titanium telluride TiTe4 (space group P4/mcc, No. 124) by r²SCAN => mean atomic volume 30.2 Å^3/atom
Sc5TiRh6 intermetallic (space group Cmmm, No. 65) by r²SCAN => K_0 156 GPa
Ca8CdPd3 intermetallic (space group P422, No. 89) by MACE-MPA-0 (machine-learned potential) => elastic constant C44 12.42 GPa, VRH Poisson's ratio 0.297, longitudinal sound velocity v_l (polycrystalline) 3.788 km s⁻¹, polycrystalline shear wave velocity 2.034 km s⁻¹, θ_D from the mean sound velocity 218.7 K
K4OsO6 (space group R-3c), Os 4f core level, reference: osmium, in space group 194 by r²SCAN => binding energy relative to the valence band maximum 54.07 eV, binding energy shift ΔE_B 3.37 eV, initial-state BE shift 1.87 eV, final-state screening contribution to the chemical shift 1.50 eV